{"formula": "Ba2W3O10", "sg": "C2/m", "xc": "r2SCAN+rVV10", "unit cell volume [Å³]": 801.6, "number of atoms in the cell": 60}
{"formula": "NaTaWB6", "sg": "R3m", "xc": "r²SCAN", "unit-cell volume (hexagonal axes) [Å³]": 242.2, "number of formula units Z": 3}
{"formula": "hexagonal close-packed metallic lithium", "xc": "r²SCAN", "unit-cell volume [Å³]": 41.91, "number of atoms in the cell": 2}
{"formula": "TaAu5", "sg": "Amm2", "xc": "r²SCAN", "volume of the unit cell [Å³]": 207.9, "number of formula units Z": 2, "volume per atom [Å³]": 17.33}
{"formula": "BiIn12Sb3O28", "sg": "C2/m", "xc": "HSE06", "cell volume [Å³]": 1076, "number of formula units Z": 2, "volume per atom [Å³]": 12.23}
{"formula": "Ba2LaRuO6", "sg": "R-3", "xc": "PBEsol", "unit cell volume (hexagonal axes, 30 atoms) [Å³]": 462.2, "volume per atom [Å³]": 15.41}
{"formula": "Zn2SSe", "sg": "I-42d", "xc": "optB86b-vdW", "conventional cell volume [Å³]": 341.5, "number of formula units Z": 4}
{"formula": "Cd3S2Se", "sg": "C2/m", "xc": "PBEsol", "cell volume (24 atoms) [Å³]": 496.5}
{"formula": "CsSiCl3", "sg": "R3m", "xc": "r2SCAN+rVV10", "unit cell volume (hexagonal axes, Z = 3) [Å³]": 467.4}
{"formula": "PtPdTe2Se2", "sg": "Pc", "xc": "PBEsol", "unit cell volume [Å³]": 257.8, "number of formula units Z": 2, "volume per atom [Å³]": 21.49}
{"formula": "Ca2Gd", "sg": "P-3m1", "xc": "PBE", "cell volume V (6 atoms) [Å³]": 228.9}
{"formula": "Rh3Zn", "sg": "Imm2", "xc": "r²SCAN", "unit-cell volume (Z = 2) [Å³]": 109.4}
{"formula": "Ni7RhCu7Zn13Ge4", "sg": "P4mm", "xc": "r2SCAN+rVV10", "unit cell volume (32 atoms) [Å³]": 392.0}
{"formula": "Cd3O2S", "sg": "Cmc2_1", "xc": "HSE06", "volume of the conventional unit cell (Z = 4) [Å³]": 451.7}
{"formula": "In4NAs2P", "sg": "R3m", "xc": "HSE06", "volume of the unit cell (hexagonal axes, Z = 3) [Å³]": 583.2, "volume per atom [Å³]": 24.30}
{"formula": "Zn2ZrTi3O10", "sg": "Pbcm", "xc": "r²SCAN", "volume of the unit cell [Å³]": 765.4, "number of formula units Z": 4}
{"formula": "ScGa2AlN4", "sg": "P4mm", "xc": "PBE", "volume of the conventional unit cell (8 atoms) [Å³]": 79.94}
{"formula": "Pt3NiGe2Si2", "sg": "Pm", "xc": "PET-OMat-S (machine-learned potential)", "unit cell volume [Å³]": 245.5, "number of formula units Z": 2, "volume per atom [Å³]": 15.35}
{"formula": "In7P2As3Sb2", "sg": "R3m", "xc": "GFN1-xTB (tight binding)", "unit cell volume (hexagonal axes) [Å³]": 1228, "number of atoms in the cell": 42}
{"formula": "BaYFe2O5", "sg": "Pmma", "xc": "r2SCAN+U", "unit-cell volume [Å³]": 234.7, "number of formula units Z": 2}
{"formula": "TaWGe4", "sg": "P4/mmm", "xc": "r²SCAN", "unit-cell volume (6 atoms) [Å³]": 93.25, "volume per atom [Å³]": 15.54}
{"formula": "Cs3Cr2O2F7", "sg": "C2/c", "xc": "PBE+U", "conventional cell volume (Z = 4) [Å³]": 1094, "volume per atom [Å³]": 19.54}
{"formula": "Ta4Nb4CP7", "sg": "Imm2", "xc": "PBE", "conventional cell volume [Å³]": 495.2, "number of formula units Z": 2}
{"formula": "SrAu3Ni2", "sg": "P6/mmm", "xc": "PBEsol", "unit-cell volume [Å³]": 107.6, "number of atoms in the cell": 6, "volume per atom [Å³]": 17.93}
{"formula": "Cr5Si3", "sg": "I4/mcm", "xc": "r2SCAN+D3", "volume of the conventional unit cell [Å³]": 383.7, "number of atoms in the cell": 32, "volume per atom [Å³]": 11.99}
{"formula": "OsAsTe", "sg": "P2_1/c", "xc": "r²SCAN", "cell volume (Z = 4) [Å³]": 241.0, "volume per atom [Å³]": 20.08}
{"formula": "BiMoO4", "sg": "P-1", "xc": "r²SCAN", "unit cell volume (Z = 2) [Å³]": 176.5}
{"formula": "Sn2STe", "sg": "Pmn21", "xc": "rVV10", "volume of the unit cell [Å³]": 242.4, "number of atoms in the cell": 8}
{"formula": "HfTi3O8", "sg": "Immm", "xc": "PBE", "volume of the unit cell [Å³]": 268.4, "number of formula units Z": 2, "volume per atom [Å³]": 11.18}
{"formula": "ZrW2O8", "sg": "P-3m1", "xc": "vdW-DF-cx+U", "cell volume (Z = 1) [Å³]": 178.6, "volume per atom [Å³]": 16.24}
{"formula": "YCuZnAs2", "sg": "P3m1", "xc": "r²SCAN", "conventional cell volume [Å³]": 97.40, "number of atoms in the cell": 5}
{"formula": "Mo2IrRh", "sg": "Cmmm", "xc": "HISS", "volume of the unit cell (8 atoms) [Å³]": 114.0, "volume per atom [Å³]": 14.25}